Compound; Symmetry; Method; Result
HfSnSe₄; C2/m, no. 12; rVV10; "unit-cell volume 320.4 Å³; number of formula units Z 2"
TaNbW; Fmm2, no. 42; DFT-r2SCAN; "unit-cell volume 206.4 Å³; number of formula units Z 4; volume per atom 17.20 Å³"
Ca₁₂Fe₃Al₄Zr₈SbSi₄O₄₈; C2, no. 5; r2SCAN+U; "unit-cell volume (320 atoms) 3997 Å³; volume per atom 12.49 Å³"
GaAl₃As₂PSb; Cm, no. 8; PET-OMat-S (machine-learned potential); "unit-cell volume 390.8 Å³; number of formula units Z 2; volume per atom 24.42 Å³"